Simulation summary

* Cu2MnSiS4 [I-42m], at 600 K: r2SCAN frequency at which the normalised accumulated lattice thermal conductivity for 100 nm crystallites reaches 50% 48 cm-1, frequency at which the normalised accumulated lattice thermal conductivity for 100 nm crystallites reaches 90% 98 cm-1